DFT results

With r²SCAN, we obtain for tetragonal Ag4In (space group I4/m) a plasma frequency of 8.29 eV, a rms Fermi velocity of 13.2 ×10⁵ m/s, a resistivity times mean free path of 9.77 ×10⁻¹⁶ Ω m², a lowest plasma frequency of 8.21 eV, a highest plasma frequency of 8.33 eV and a resistivity times mean free path along best axis of 9.75 ×10⁻¹⁶ Ω m².

Calculations on the (10-10) surface of Ti2SnC MAX phase (space group P63/mmc) (ending in Sn (out of Ti2Sn) over 2 Ti (out of Ti2Sn) and 2 C) with r²SCAN yield a work function of 3.9 eV.

Calculations on Y5Re2O12 (space group C2/m) with Meep, on r2SCAN with the gap of HSE06 yield a wire-grid extinction ratio at 365 nm of 1.3 dB and a wire-grid transmittance at 365 nm of 87 %.

With GGA-PBEsol, we obtain for orthorhombic ordered Hf0.5Ti1.5N (space group Imma) a volume of 13 Å³/atom.

With r²SCAN, we obtain for P_As (site 4 of 4) in triclinic Zr7As4 (space group P-1) (substitution level 1/16) a density of states within about 0.4 eV of the Fermi level of 0.629 states/eV per atom.

Calculations on Li5CrBr8 (space group Cmmm) with r2SCAN+SOC yield an orbital moments (spins along b, Cr) of 0.016 μB and an orbital moments (spins along c, Cr) of 0.012 μB.

Calculations on monoclinic RbGeVSe3 (space group P2_1/m) with r2SCAN+SOC yield an orbital moments (spins along b, V) of -0.018 μB.

With r²SCAN, we obtain for monoclinic SrCaCu2H6 (space group C2/c) a field gradient Vzz (Sr) of 4.35 ×10²¹ V/m², a field gradient's asymmetry (Sr) of 0.32, a quadrupole coupling size (Sr) of 32.1 MHz, a highest NQR line (Sr) of 5.30 MHz, a field gradient Vzz (Ca) of 2.04 ×10²¹ V/m² and a field gradient's asymmetry (Ca) of 0.89.

Calculations on rhombohedral Mg3Ni2In2 (space group R-3m) with r²SCAN yield an elastic constant (C11) of 145 GPa, an elastic constant (C12) of 90.4 GPa, an elastic constant (C13) of 31.7 GPa, an elastic constant (C33) of 108 GPa, an elastic constant (C44) of 32.8 GPa and an elastic constant (C14) of 3.5 GPa.

With r²SCAN, we obtain for trigonal FeCo3Ga2 (space group P-3m1) a field gradient Vzz (Fe) of -0.14 ×10²¹ V/m² and a field gradient's asymmetry (Fe) of 0.00.

Calculations on monoclinic KYGeS3 (space group P2_1/m) with r2SCAN+rVV10 yield an electrons per atom (filled shells, S 3p) of 4.8 and a band centre from the valence band top (filled shells, S 3p) of -2.53 eV.

With r2SCAN+rVV10, we obtain for hexagonal MoC (10-10) on cubic PbTe (100) a shortest distance across of 2.17 Å.

Calculations on SrZr2Pt2 (space group I4/mmm) with r²SCAN yield a states at Fermi level with spin-orbit coupling of 0.52 per eV per atom.

With r²SCAN, we obtain for rhombohedral Ni3Sn2As2 (space group R-3m) a volume of 16 Å³/atom.

Calculations on cubic cesium silicofluoride (space group Fm-3m) ((111) biaxial strain, ε_∥ = +2%, ε_⊥ = 0) with GLLB-SC yield a calculated smallest direct gap of 13.21 eV.

Calculations on LuCo (space group Cmcm) with MS-PBEl (remark: doubtful: the average over energy may be far from the value at the Fermi level itself, and can even change the other way) yield a density of states within about 0.2 eV of the Fermi level of 0.898 states/eV per atom.

Calculations on orthorhombic V3Mn2Al3 (space group Immm) with r²SCAN yield a resistivity times mean free path along worst axis of 42.1 ×10⁻¹⁶ Ω m² and a spin polarisation of current of 19 %.

With r2SCAN+U, we obtain for clinopyroxene CaCoGe2O6 a Neel temperature of 16 K, a mean field temperature of 22 K, a Curie Weiss temperature of -2.2 K, a magnon bandwidth of 5.7 meV, a fastest magnon speed of 1.6 km/s and a slowest magnon speed of 0.91 km/s.

With r²SCAN, we obtain for trigonal NaTl(BF4)2 (space group P-3) a distance to the next valence band of 1.16 eV.

With r2SCAN+rVV10, we obtain for orthorhombic C18H3BF12 (space group Aea2) an electrons per atom (filled shells, C 2p) of 2.5, a band centre from the valence band top (filled shells, C 2p) of -5.48 eV, an electrons per atom (filled shells, H 1s) of 0.7, a band centre from the valence band top (filled shells, H 1s) of -6.38 eV, an electrons per atom (filled shells, B 2p) of 1.8 and a band centre from the valence band top (filled shells, B 2p) of -4.30 eV.

Calculations on Pb2MoO3F4 (space group Cc) with r²SCAN yield an electrons per atom (filled shells, Pb 6s) of 1.9, a band centre from the valence band top (filled shells, Pb 6s) of -4.22 eV, an electrons per atom (filled shells, Pb 6p) of 0.7, a band centre from the valence band top (filled shells, Pb 6p) of -2.84 eV, an electrons per atom (filled shells, Mo 4d) of 3.3 and a band centre from the valence band top (filled shells, Mo 4d) of -3.87 eV.

Calculations on orthorhombic Ca2Zn3 (space group Cmcm) with r²SCAN yield an elastic constant (C44) of 19.7 GPa, an elastic constant (C55) of 28.2 GPa and an elastic constant (C66) of 23.3 GPa.

Calculations on orthorhombic SrPtGa2Si (space group Imm2) with r²SCAN yield a volume of 19 Å³/atom.

Calculations on tetragonal TiZr2Al (space group I4/mmm) (lattice fixed to that of ScZr2Al) with HSE yield a density of states within about 0.2 eV of the Fermi level of 0.672 states/eV per atom and a mean Fermi velocity of 3.729 10⁵ m/s.

Calculations on Sn on As's site in K2AgAs3Se6 (space group P21/c) (site 4e at 0.39 0.17 0.51) with r2SCAN+rVV10 with HSE06 band edges yield a transition level above valence band (+1/0) of 0.34 eV, a transition level below conduction band (+1/0) of 1.80 eV, a transition level above valence band (0/-1) of 0.70 eV and a transition level below conduction band (0/-1) of 1.44 eV.

Calculations on trigonal NaTlNiF6 (space group P-31c) with r2SCAN+U yield an effective density of valence states at 300 K of 2.3e+21 per cm³, a distance to the next valence band of its spin of 0.00 eV and a distance to the valence top of the other spin of 0.15 eV.

With r²SCAN, we obtain for monoclinic Cu3NbO4 (space group C2/c) a volume of 13 Å³/atom.

With HSE, we obtain for the v_In-S_As complex in CuAu-type In0.5Ga0.5As (ordered mixed crystal) (remark: v_In can rearrange into a lower defect) a binding energy (positive if they attract) (S_As(+1) + v_In(-1) → S_As–v_In(0)) of 0.72 eV, a binding energy (positive if they attract) (S_As(+1) + v_In(-2) → S_As–v_In(-1)) of 1.03 eV and a binding energy (positive if they attract) (S_As(+1) + v_In(-2) + e⁻ → S_As–v_In(-2)) of 1.18 eV.

With r²SCAN, we obtain for hexagonal Ca2Au3Zn6 (space group P-62m) a nearest neighbours (Zn–Zn) of 2.52 Å, a nearest neighbours (Au–Zn) of 2.56 Å and a nearest neighbours (Ca–Au) of 3.13 Å.

With r²SCAN, we obtain for a neutral Zn interstitial in La2PdZn4Ga3 (space group P-4m2) (30-atom cell) a density of states within about 0.4 eV of the Fermi level of 0.392 states/eV per atom.

Calculations on monoclinic K2CoCl2F4 (space group C2/m) with r2SCAN+U yield a mean spins with what they induce (Co) of 1 μB.

With r2SCAN+U shifted to the HSE06 gap, we obtain for monoclinic Ni13Al4Sb2Si2O28 (space group C2/m) a refractive index at long wavelengths of 1.89, an electronic permittivity of 3.59, a refractive index at 589 nm of 1.93, a birefringence at long wavelengths of 0.033, a birefringence at 589 nm of 0.035 and a Abbe number of 34.